Simulation summary

| formula | symmetry | case | method | site-averaged isomer shift δ_IS (rel. to NpAl2) [mm/s] |
|---|---|---|---|---|
| Rb2ScNp3O12 | No. 12 | recoil-free γ-ray resonance absorption by neptunium-237 | r²SCAN | -69 |